Computed values

With r2SCAN, with independent particles, we obtain for HfCr2 [#194] (gap: HSE06, wavelength: 365, period: 100, width: 30, height: 150) a thin-film refractive index (n) at λ = 365 nm of 2.65 and an Im(ñ) of the film at 365 nm of 3.45.